DFT results

Calculations on K₃RbCu₂Au₂Cl₄Br₈ in P-4m2 with MACE-MPA-0+D3(BJ) (machine-learned potential) yield a conventional cell volume of 586.0 Å³, a number of formula units Z of 1 and a volume per atom of 29.30 Å³.
With PET-MAD-S 1.6+D3(BJ) (machine-learned potential), we obtain for wurtzite cadmium sulfide in P6₃mc a conventional cell volume (Z = 2) of 99.88 Å³ and a volume per atom of 24.97 Å³.